First-principles data

According to HSE06 with spin–orbit coupling, electrons in CdBr2 (space group P63mc) has a thermoelectric power at 300 K and a carrier density of 1e+18 cm⁻³ of -330 μV/K, a thermoelectric power at 300 K and a carrier density of 1e+19 cm⁻³ of -148 μV/K and a thermoelectric power at 300 K and a carrier density of 1e+20 cm⁻³ of -43 μV/K.
According to HSE06 with spin–orbit coupling, negative charge carriers (e⁻) in Ba2O8P2Sr (space group R-3m) has a thermoelectric power at 300 K and a carrier density of 1e+18 cm⁻³ of -620 μV/K, a thermoelectric power at 300 K and a carrier density of 1e+19 cm⁻³ of -421 μV/K, a thermoelectric power at 300 K and a carrier density of 1e+20 cm⁻³ of -226 μV/K and a thermoelectric power at 300 K and a carrier density of 1e+21 cm⁻³ of -65 μV/K.
At the HSE06 with spin–orbit coupling level, negative charge carriers (e⁻) in Na2O3Pt (space group Fddd) shows a thermoelectric power at 300 K and a carrier density of 1e+18 cm⁻³ of -619 μV/K, a thermoelectric power at 300 K and a carrier density of 1e+19 cm⁻³ of -422 μV/K, a thermoelectric power at 300 K and a carrier density of 1e+20 cm⁻³ of -232 μV/K and a thermoelectric power at 300 K and a carrier density of 1e+21 cm⁻³ of -88 μV/K.
According to HSE06 with spin–orbit coupling, negative charge carriers (e⁻) in laitakarite (Bi4Se3) has a thermoelectric power at 300 K and a carrier density of 1e+18 cm⁻³ of -41 μV/K, a thermoelectric power at 300 K and a carrier density of 1e+19 cm⁻³ of -42 μV/K, a thermoelectric power at 300 K and a carrier density of 1e+20 cm⁻³ of -42 μV/K and a thermoelectric power at 300 K and a carrier density of 1e+21 cm⁻³ of -29 μV/K.
According to DFT-HSE06, p-type carriers in DyLiO2 (space group Pnma) has a thermoelectric power at 300 K and a carrier density of 1e+18 cm⁻³ of 781 μV/K, a thermoelectric power at 300 K and a carrier density of 1e+19 cm⁻³ of 582 μV/K, a thermoelectric power at 300 K and a carrier density of 1e+20 cm⁻³ of 386 μV/K and a thermoelectric power at 300 K and a carrier density of 1e+21 cm⁻³ of 199 μV/K.
At the HSE06 with spin–orbit coupling level, p-type carriers in InNbO4 (space group C2/m) shows a thermoelectric power at 300 K and a carrier density of 1e+18 cm⁻³ of 697 μV/K, a thermoelectric power at 300 K and a carrier density of 1e+19 cm⁻³ of 498 μV/K, a thermoelectric power at 300 K and a carrier density of 1e+20 cm⁻³ of 301 μV/K and a thermoelectric power at 300 K and a carrier density of 1e+21 cm⁻³ of 112 μV/K.
At the DFT-HSE06 level, holes in Cs2NaSmCl6 (space group Fm-3m) shows a thermoelectric power at 300 K and a carrier density of 1e+18 cm⁻³ of 744 μV/K, a thermoelectric power at 300 K and a carrier density of 1e+19 cm⁻³ of 546 μV/K, a thermoelectric power at 300 K and a carrier density of 1e+20 cm⁻³ of 347 μV/K and a thermoelectric power at 300 K and a carrier density of 1e+21 cm⁻³ of 150 μV/K.
At the r2SCAN with spin–orbit coupling level, electrons in Ca3Sn2O7 (space group Cmcm) shows a thermoelectric power at 300 K and a carrier density of 1e+18 cm⁻³ of -388 μV/K, a thermoelectric power at 300 K and a carrier density of 1e+19 cm⁻³ of -199 μV/K and a thermoelectric power at 300 K and a carrier density of 1e+20 cm⁻³ of -62 μV/K.
At the HSE06 with spin–orbit coupling level, holes in SrSbSe2F (space group P4/nmm) shows a thermoelectric power at 300 K and a carrier density of 1e+19 cm⁻³ of 127 μV/K and a thermoelectric power at 300 K and a carrier density of 1e+20 cm⁻³ of 36 μV/K.
According to HSE06 with spin–orbit coupling, electrons in SrTiV2O8 (space group C2/m) has a thermoelectric power at 300 K and a carrier density of 1e+18 cm⁻³ of -551 μV/K, a thermoelectric power at 300 K and a carrier density of 1e+19 cm⁻³ of -355 μV/K, a thermoelectric power at 300 K and a carrier density of 1e+20 cm⁻³ of -171 μV/K and a thermoelectric power at 300 K and a carrier density of 1e+21 cm⁻³ of -34 μV/K.
According to r2SCAN with spin–orbit coupling, electrons in TlInS2 (space group R-3m) (remark: The undoped crystal's own electrons and holes change the coefficient by 10 μV/K or more up to 10¹⁸ per cm³ at 900 K, and the second set's often at heavier doping and lower temperature too. Those values hang on the gap, and on giving electrons and holes the same relaxation time. r2SCAN usually makes a gap too narrow. HSE06 gives these bands a gap of 1.21 eV) has a thermoelectric power at 300 K and a carrier density of 1e+18 cm⁻³ of -466 μV/K, a thermoelectric power at 300 K and a carrier density of 1e+19 cm⁻³ of -276 μV/K, a thermoelectric power at 300 K and a carrier density of 1e+20 cm⁻³ of -124 μV/K and a thermoelectric power at 300 K and a carrier density of 1e+21 cm⁻³ of -32 μV/K.
According to r2SCAN with spin–orbit coupling, p-type carriers in P2Se6Sn2 (space group P21/c) (remark: The undoped crystal's own electrons and holes change the coefficient by 10 μV/K or more up to 10¹⁸ per cm³ at 900 K, and the second set's often at heavier doping and lower temperature too. Those values hang on the gap, and on giving electrons and holes the same relaxation time. r2SCAN usually makes a gap too narrow. HSE06 gives these bands a gap of 1.67 eV) has a thermoelectric power at 300 K and a carrier density of 1e+18 cm⁻³ of 562 μV/K, a thermoelectric power at 300 K and a carrier density of 1e+19 cm⁻³ of 365 μV/K, a thermoelectric power at 300 K and a carrier density of 1e+20 cm⁻³ of 182 μV/K and a thermoelectric power at 300 K and a carrier density of 1e+21 cm⁻³ of 68 μV/K.
At the r2SCAN with spin–orbit coupling level, negative charge carriers (e⁻) in yttrium aluminum garnet (Al5O12Y3) shows a thermoelectric power at 300 K and a carrier density of 1e+18 cm⁻³ of -502 μV/K, a thermoelectric power at 300 K and a carrier density of 1e+19 cm⁻³ of -306 μV/K, a thermoelectric power at 300 K and a carrier density of 1e+20 cm⁻³ of -131 μV/K and a thermoelectric power at 300 K and a carrier density of 1e+21 cm⁻³ of -29 μV/K.
According to HSE06 with spin–orbit coupling, p-type carriers in Hf2Mg3N6Zr (space group C2/m) has a thermoelectric power at 300 K and a carrier density of 1e+18 cm⁻³ of 530 μV/K, a thermoelectric power at 300 K and a carrier density of 1e+19 cm⁻³ of 342 μV/K, a thermoelectric power at 300 K and a carrier density of 1e+20 cm⁻³ of 198 μV/K and a thermoelectric power at 300 K and a carrier density of 1e+21 cm⁻³ of 77 μV/K.
According to r2SCAN with spin–orbit coupling, electrons in NbPtGa (space group F-43m) (remark: The undoped crystal's own electrons and holes change the coefficient by 10 μV/K or more up to 10¹⁸ per cm³ at 600 K and up to 10¹⁹ at 900 K, and the second set's often at heavier doping and lower temperature too. Those values hang on the gap, and on giving electrons and holes the same relaxation time. HSE06 gives these bands a gap of 0.92 eV) has a thermoelectric power at 300 K and a carrier density of 1e+18 cm⁻³ of -406 μV/K, a thermoelectric power at 300 K and a carrier density of 1e+19 cm⁻³ of -216 μV/K, a thermoelectric power at 300 K and a carrier density of 1e+20 cm⁻³ of -76 μV/K and a thermoelectric power at 300 K and a carrier density of 1e+21 cm⁻³ of -23 μV/K.
According to r2SCAN with spin–orbit coupling, p-type carriers in Hf2S6Ti (space group C2/m) (remark: The undoped crystal's own electrons and holes change the coefficient by 10 μV/K or more up to 10¹⁸ per cm³ at 600 K and up to 10¹⁹ at 900 K, and the second set's often at heavier doping and lower temperature too. Those values hang on the gap, and on giving electrons and holes the same relaxation time. r2SCAN usually makes a gap too narrow. HSE06 gives these bands a gap of 1.28 eV) has a thermoelectric power at 300 K and a carrier density of 1e+18 cm⁻³ of 586 μV/K, a thermoelectric power at 300 K and a carrier density of 1e+19 cm⁻³ of 388 μV/K, a thermoelectric power at 300 K and a carrier density of 1e+20 cm⁻³ of 191 μV/K and a thermoelectric power at 300 K and a carrier density of 1e+21 cm⁻³ of 52 μV/K.
At the r2SCAN with spin–orbit coupling level, electrons in ZnTe (space group P6422) (remark: The undoped crystal's own electrons and holes change the coefficient by 10 μV/K or more up to 10¹⁸ per cm³ at 900 K, and the second set's often at heavier doping and lower temperature too. Those values hang on the gap, and on giving electrons and holes the same relaxation time. r2SCAN usually makes a gap too narrow. HSE06 gives these bands a gap of 1.28 eV) shows a thermoelectric power at 300 K and a carrier density of 1e+18 cm⁻³ of -385 μV/K, a thermoelectric power at 300 K and a carrier density of 1e+19 cm⁻³ of -203 μV/K and a thermoelectric power at 300 K and a carrier density of 1e+20 cm⁻³ of -68 μV/K.
According to r2SCAN with spin–orbit coupling, p-type carriers in Ba2GeS2Te2 (space group P21/m) (remark: The undoped crystal's own electrons and holes change the coefficient by 10 μV/K or more up to 10¹⁸ per cm³ at 900 K, and the second set's often at heavier doping and lower temperature too. Those values hang on the gap, and on giving electrons and holes the same relaxation time. r2SCAN usually makes a gap too narrow. HSE06 gives these bands a gap of 1.49 eV) has a thermoelectric power at 300 K and a carrier density of 1e+18 cm⁻³ of 433 μV/K, a thermoelectric power at 300 K and a carrier density of 1e+19 cm⁻³ of 242 μV/K, a thermoelectric power at 300 K and a carrier density of 1e+20 cm⁻³ of 92 μV/K and a thermoelectric power at 300 K and a carrier density of 1e+21 cm⁻³ of 19 μV/K.
At the r2SCAN with spin–orbit coupling level, holes in ZnAlON (space group Pca21) shows a thermoelectric power at 300 K and a carrier density of 1e+18 cm⁻³ of 588 μV/K, a thermoelectric power at 300 K and a carrier density of 1e+19 cm⁻³ of 390 μV/K, a thermoelectric power at 300 K and a carrier density of 1e+20 cm⁻³ of 204 μV/K and a thermoelectric power at 300 K and a carrier density of 1e+21 cm⁻³ of 85 μV/K.
According to HSE06 with spin–orbit coupling, negative charge carriers (e⁻) in ILuO (space group P4/nmm) has a thermoelectric power at 300 K and a carrier density of 1e+18 cm⁻³ of -664 μV/K, a thermoelectric power at 300 K and a carrier density of 1e+19 cm⁻³ of -466 μV/K, a thermoelectric power at 300 K and a carrier density of 1e+20 cm⁻³ of -267 μV/K and a thermoelectric power at 300 K and a carrier density of 1e+21 cm⁻³ of -72 μV/K.
According to HSE06 with spin–orbit coupling, p-type carriers in Bi2CaTe4 (space group R-3m) has a thermoelectric power at 300 K and a carrier density of 1e+18 cm⁻³ of 322 μV/K, a thermoelectric power at 300 K and a carrier density of 1e+19 cm⁻³ of 186 μV/K and a thermoelectric power at 300 K and a carrier density of 1e+20 cm⁻³ of 69 μV/K.
At the r2SCAN with spin–orbit coupling level, electrons in InGa2N3 (space group Cc) shows a thermoelectric power at 300 K and a carrier density of 1e+18 cm⁻³ of -226 μV/K, a thermoelectric power at 300 K and a carrier density of 1e+19 cm⁻³ of -79 μV/K and a thermoelectric power at 300 K and a carrier density of 1e+20 cm⁻³ of -23 μV/K.
According to r2SCAN with spin–orbit coupling, negative charge carriers (e⁻) in In3O7V (space group Cmcm) has a thermoelectric power at 300 K and a carrier density of 1e+18 cm⁻³ of -600 μV/K, a thermoelectric power at 300 K and a carrier density of 1e+19 cm⁻³ of -404 μV/K, a thermoelectric power at 300 K and a carrier density of 1e+20 cm⁻³ of -227 μV/K and a thermoelectric power at 300 K and a carrier density of 1e+21 cm⁻³ of -82 μV/K.
According to r2SCAN with spin–orbit coupling, holes in KIO4 (space group I41/a) (remark: The holes are so heavy that they may hop rather than move in bands, which the calculation assumes) has a thermoelectric power at 300 K and a carrier density of 1e+18 cm⁻³ of 848 μV/K, a thermoelectric power at 300 K and a carrier density of 1e+19 cm⁻³ of 649 μV/K, a thermoelectric power at 300 K and a carrier density of 1e+20 cm⁻³ of 451 μV/K and a thermoelectric power at 300 K and a carrier density of 1e+21 cm⁻³ of 253 μV/K.
At the r2SCAN with spin–orbit coupling level, electrons in Ba3SrTi4O12 (space group I4mm) shows a thermoelectric power at 300 K and a carrier density of 1e+18 cm⁻³ of -531 μV/K, a thermoelectric power at 300 K and a carrier density of 1e+19 cm⁻³ of -335 μV/K, a thermoelectric power at 300 K and a carrier density of 1e+20 cm⁻³ of -158 μV/K and a thermoelectric power at 300 K and a carrier density of 1e+21 cm⁻³ of -34 μV/K.
At the r2SCAN with spin–orbit coupling level, p-type carriers in P2Pd (space group C2/c) (remark: The undoped crystal's own electrons and holes change the coefficient by 10 μV/K or more up to 10¹⁸ per cm³ at 600 K and up to 10¹⁹ at 900 K, and the second set's often at heavier doping and lower temperature too. Those values, of which some even have their sign reversed, hang on the gap, and on giving electrons and holes the same relaxation time. r2SCAN usually makes a gap too narrow. HSE06 gives these bands a gap of 0.99 eV) shows a thermoelectric power at 300 K and a carrier density of 1e+18 cm⁻³ of 612 μV/K, a thermoelectric power at 300 K and a carrier density of 1e+19 cm⁻³ of 415 μV/K, a thermoelectric power at 300 K and a carrier density of 1e+20 cm⁻³ of 224 μV/K and a thermoelectric power at 300 K and a carrier density of 1e+21 cm⁻³ of 76 μV/K.
According to HSE06 with spin–orbit coupling, electrons in WMoSe4 (space group P-6m2) has a thermoelectric power at 300 K and a carrier density of 1e+18 cm⁻³ of -511 μV/K, a thermoelectric power at 300 K and a carrier density of 1e+19 cm⁻³ of -318 μV/K, a thermoelectric power at 300 K and a carrier density of 1e+20 cm⁻³ of -156 μV/K and a thermoelectric power at 300 K and a carrier density of 1e+21 cm⁻³ of -68 μV/K.
According to r2SCAN with spin–orbit coupling, holes in Sr2BiV3O11 (space group P-1) (remark: The holes are so heavy that they may hop rather than move in bands, which the calculation assumes) has a thermoelectric power at 300 K and a carrier density of 1e+18 cm⁻³ of 680 μV/K, a thermoelectric power at 300 K and a carrier density of 1e+19 cm⁻³ of 481 μV/K, a thermoelectric power at 300 K and a carrier density of 1e+20 cm⁻³ of 284 μV/K and a thermoelectric power at 300 K and a carrier density of 1e+21 cm⁻³ of 88 μV/K.
According to HSE06 with spin–orbit coupling, electrons in Sn(NH2)2F2 (space group C2/m) has a thermoelectric power at 300 K and a carrier density of 1e+18 cm⁻³ of -385 μV/K, a thermoelectric power at 300 K and a carrier density of 1e+19 cm⁻³ of -196 μV/K and a thermoelectric power at 300 K and a carrier density of 1e+20 cm⁻³ of -60 μV/K.
At the HSE06 with spin–orbit coupling level, electrons in orthorhombic SiP (space group Cmc21) shows a thermoelectric power at 300 K and a carrier density of 1e+18 cm⁻³ of -570 μV/K, a thermoelectric power at 300 K and a carrier density of 1e+19 cm⁻³ of -373 μV/K, a thermoelectric power at 300 K and a carrier density of 1e+20 cm⁻³ of -189 μV/K and a thermoelectric power at 300 K and a carrier density of 1e+21 cm⁻³ of -57 μV/K.
According to r2SCAN with spin–orbit coupling, electrons in ZnInAlF6 (space group Imma) has a thermoelectric power at 300 K and a carrier density of 1e+18 cm⁻³ of -607 μV/K, a thermoelectric power at 300 K and a carrier density of 1e+19 cm⁻³ of -410 μV/K, a thermoelectric power at 300 K and a carrier density of 1e+20 cm⁻³ of -220 μV/K and a thermoelectric power at 300 K and a carrier density of 1e+21 cm⁻³ of -84 μV/K.
At the r2SCAN with spin–orbit coupling level, negative charge carriers (e⁻) in InTe (space group R-3m) (remark: The undoped crystal's own electrons and holes change the coefficient by 10 μV/K or more up to 10¹⁸ per cm³ at 600 K and up to 10¹⁹ at 900 K, and the second set's often at heavier doping and lower temperature too. Those values hang on the gap, and on giving electrons and holes the same relaxation time. r2SCAN usually makes a gap too narrow. HSE06 gives these bands a gap of 0.84 eV) shows a thermoelectric power at 300 K and a carrier density of 1e+18 cm⁻³ of -429 μV/K, a thermoelectric power at 300 K and a carrier density of 1e+19 cm⁻³ of -237 μV/K, a thermoelectric power at 300 K and a carrier density of 1e+20 cm⁻³ of -85 μV/K and a thermoelectric power at 300 K and a carrier density of 1e+21 cm⁻³ of -20 μV/K.